DFT-r2SCAN run on orthorhombic NiCa₂P (Amm2) finished: cell volume = 173.4 Å³, number of atoms in the cell = 8
HSE12s run on AlB2-type scandium diboride finished: cell volume (3 atoms) = 29.87 Å³, volume per atom = 9.956 Å³
DFT-r2SCAN run on tetragonal TaTiCN (P4/mmm) finished: cell volume (4 atoms) = 41.52 Å³
DFT-HSE06 run on Sr7Sn(BO3)6 (R-3) finished: cell volume (hexagonal axes) = 1267 Å³, number of formula units Z = 3, volume per atom = 13.20 Å³
DFT-PBEsol run on rhombohedral PtFe₅Cr (R3m) finished: cell volume (hexagonal axes) = 247.3 Å³, number of formula units Z = 3
r2SCAN+U run on monoclinic RuMnO₄ (P2₁/c) finished: cell volume (Z = 2) = 119.4 Å³
rev-vdW-DF2 run on rhombohedral silicon phosphide (SiP) (R3m) finished: cell volume (hexagonal axes) = 245.4 Å³, number of atoms in the cell = 12, volume per atom = 20.45 Å³
PBE+U run on K4CdMn3F12 (Cmmm) finished: cell volume (Z = 2) = 643.6 Å³